Calculated properties

GaNaSe₂ (space group I4̄2d)
functional: PET-OMat-S (machine-learned potential)
cell volume V (Z = 4): 442.6 Å³

hcp Cr
functional: r²SCAN-L
cell volume V: 23.26 Å³
number of atoms in the cell: 2
volume per atom: 11.63 Å³